Within r2SCAN+rVV10, SrNpAs$_{2}$ (space group #166) is found to have a nearest neighbours (Np–As) of 2.91 Å and a nearest neighbours (Sr–As) of 3.16 Å. Sr8IrAu2 (space group C2/m) was studied in r2SCAN+rVV10, where its nearest neighbours (Sr–Ir) equals 2.90 Å and its nearest neighbours (Sr–Au) equals 3.05 Å. Within r2SCAN meta-GGA, Ta$_{2}$MoAu (space group #123) is found to have a nearest neighbours (Ta–Mo) of 2.76 Å and a nearest neighbours (Ta–Au) of 2.87 Å. KCuZrF$_{7}$ (space group #63) was studied in r2SCAN+U, where its nearest neighbours (Cu–F) equals 1.86 Å, its nearest neighbours (Zr–F) equals 2.01 Å and its nearest neighbours (K–F) equals 2.69 Å. BaBiAlSe$_{4}$ (space group #11) was studied in r2SCAN+rVV10, where its nearest neighbours (Al–Se) equals 2.35 Å, its nearest neighbours (Bi–Se) equals 2.81 Å and its nearest neighbours (Ba–Se) equals 3.15 Å. Within r2SCAN+rVV10, Pu$_{4}$C$_{2}$Br$_{5}$ (space group #12) is found to have a nearest neighbours (C–C) of 1.42 Å, a nearest neighbours (Pu–C) of 2.26 Å and a nearest neighbours (Pu–Br) of 2.93 Å. Bi$_{2}$ZrS$_{5}$ (space group #63) was studied in r2SCAN+rVV10, where its nearest neighbours (Zr–S) equals 2.51 Å and its nearest neighbours (Bi–S) equals 2.65 Å. Within r2SCAN meta-GGA, Nb15In (space group Pm-3m) is found to have a nearest neighbours (Nb–Nb) of 2.80 Å and a nearest neighbours (Nb–In) of 2.95 Å. Within r2SCAN+rVV10, lithium yttrium borohydride (space group #111) is found to have a nearest neighbours (B–H) of 1.20 Å, a nearest neighbours (Li–H) of 2.03 Å and a nearest neighbours (Y–H) of 2.30 Å. Within r2SCAN meta-GGA, AgAu$_{5}$ (space group #8) is found to have a nearest neighbours (Ag–Ag) of 2.85 Å and a nearest neighbours (Au–Au) of 2.85 Å. Within r2SCAN meta-GGA, Pt$_{5}$Sn (space group #12) is found to have a nearest neighbours (Pt–Pt) of 2.79 Å and a nearest neighbours (Pt–Sn) of 2.79 Å. Ir$_{3}$Pt (space group #166) was studied in r2SCAN meta-GGA, where its nearest neighbours (Ir–Ir) equals 2.69 Å and its nearest neighbours (Pt–Pt) equals 2.74 Å.